Computed values

formula, space group, method, result
MnIr2, Cm, DFT (r2SCAN), conventional cell volume 168.1 Å³; number of atoms in the cell 12
Ca₂Ge₄Se₃S₃, #10, hybrid DFT (HSE06), unit cell volume 271.0 Å³; number of formula units Z 1; volume per atom 22.59 Å³
V2O5, P4/nmm, DFT (r2SCAN), conventional cell volume (14 atoms) 179.5 Å³; volume per atom 12.82 Å³
SnAgSb, #216, r2SCAN+D3(BJ), cell volume 309.2 Å³; number of formula units Z 4
TiBaAs₂S₈, #147, hybrid DFT (HSE06), unit cell volume 281.3 Å³; number of atoms in the cell 12
SiO₂, #2, DFT (r2SCAN), cell volume V (Z = 16) 931.2 Å³
Pt₃Ta, #11, OFR2, volume of the unit cell 246.7 Å³; number of atoms in the cell 16
CuNbTi, #129, DFT (r2SCAN), unit cell volume 92.64 Å³; number of formula units Z 2